Calculations on a selenium-on-chlorine substitution (SeCl) in antiperovskite Na3OCl with r2SCAN with HSE06 band edges (remark: further charges may be stable) yield a 0–0 transition energy for electron capture starting from charge state 0 of 2.20 eV, a structural relaxation energy after a defect of charge 0 captures an electron of 1.01 eV, an average phonon energy for electron capture in charge state 0 of 29 meV, a S (Huang–Rhys, lower bound) for e⁻ capture at q = 0 of 34.5, a classical energy barrier to non-radiative electron capture by the defect in charge state 0 of 0.35 eV and a luminescence peak if a centre of charge 0 captures an electron radiatively of 1.19 eV. Calculations on C on O's site in W2O3(PO4)2 (Pnma) (site 4c at 0.33 0.25 0.52) with r2SCAN with HSE06 band edges (remark: further charges may be stable) yield an E_ZPL (hole capture, initial charge +1) of 2.53 eV, a Franck–Condon shift for hole capture at charge +1 of 1.32 eV, an average vibrational quantum for hole capture by a center of charge +1 of 93 meV, a Huang–Rhys factor (lower bound) for hole capture in the +1 charge state of 14.2, a classical barrier for nonradiative hole capture in charge state +1 of 0.28 eV and an emission maximum assuming radiative hole capture by a center of charge +1 of 1.21 eV. Calculations on Fe on Al's site in Sr3AlP3 (Cmce) with r2SCAN+rVV10 with HSE06 band edges yield an E_ZPL (hole capture, initial charge -1) of 1.42 eV, a Franck–Condon shift for hole capture at charge -1 of 0.35 eV, an average vibrational quantum for hole capture by a center of charge -1 of 31 meV, a Huang–Rhys factor (lower bound) for hole capture in the -1 charge state of 11.2, a classical barrier for nonradiative hole capture in charge state -1 of 0.81 eV and an emission maximum assuming radiative hole capture by a center of charge -1 of 1.07 eV. With r2SCAN+rVV10 with HSE06 band edges, we obtain for a scandium-on-beryllium substitution (ScBe) in alpha-BeCl2 an E_ZPL (hole capture, initial charge 0) of 4.32 eV, a Franck–Condon shift for hole capture at charge 0 of 0.58 eV, an average vibrational quantum for hole capture by a center of charge 0 of 45 meV, a Huang–Rhys factor (lower bound) for hole capture in the 0 charge state of 13.0, a classical barrier for nonradiative hole capture in charge state 0 of 6.03 eV and an emission maximum assuming radiative hole capture by a center of charge 0 of 3.74 eV. With r2SCAN with HSE06 band edges, we obtain for a nitrogen-site vacancy (VN) in wurtzite-derived MgGeN2 (Wyckoff position 4a (0.1, 0.14, 0.41)) an E_ZPL (hole capture, initial charge 0) of 2.77 eV, a Franck–Condon shift for hole capture at charge 0 of 0.65 eV, an average vibrational quantum for hole capture by a center of charge 0 of 60 meV, a Huang–Rhys factor (lower bound) for hole capture in the 0 charge state of 10.8, a classical barrier for nonradiative hole capture in charge state 0 of 1.73 eV and an emission maximum assuming radiative hole capture by a center of charge 0 of 2.12 eV. Calculations on a manganese-on-indium substitution (MnIn) in Na3Tm2InSe6 (C2/m) with r2SCAN+rVV10 with HSE06 band edges yield a 0–0 transition energy for electron capture starting from charge state 0 of 1.31 eV, a structural relaxation energy after a defect of charge 0 captures an electron of 0.53 eV, an average phonon energy for electron capture in charge state 0 of 19 meV, a S (Huang–Rhys, lower bound) for e⁻ capture at q = 0 of 28.2, a classical energy barrier to non-radiative electron capture by the defect in charge state 0 of 0.29 eV and a luminescence peak if a centre of charge 0 captures an electron radiatively of 0.79 eV. Calculations on O on Se's site in BaSe3 (P-421m) (site 4e at 0.19 0.69 0.48) with r2SCAN+rVV10 with HSE06 band edges yield an E_ZPL (hole capture, initial charge -2) of 1.43 eV, a Franck–Condon shift for hole capture at charge -2 of 0.71 eV, an average vibrational quantum for hole capture by a center of charge -2 of 19 meV, a Huang–Rhys factor (lower bound) for hole capture in the -2 charge state of 38.4, a classical barrier for nonradiative hole capture in charge state -2 of 0.18 eV and an emission maximum assuming radiative hole capture by a center of charge -2 of 0.71 eV. Calculations on a nickel-on-magnesium substitution (NiMg) in Mg2CdS3 (Fdd2) (Wyckoff position 8a (0, 0, 0)) with r2SCAN with HSE06 band edges (remark: further charges may be stable) yield a 0–0 transition energy for electron capture starting from charge state +1 of 2.70 eV, a structural relaxation energy after a defect of charge +1 captures an electron of 0.42 eV, an average phonon energy for electron capture in charge state +1 of 36 meV, a S (Huang–Rhys, lower bound) for e⁻ capture at q = +1 of 11.5, a classical energy barrier to non-radiative electron capture by the defect in charge state +1 of 3.13 eV and a luminescence peak if a centre of charge +1 captures an electron radiatively of 2.28 eV.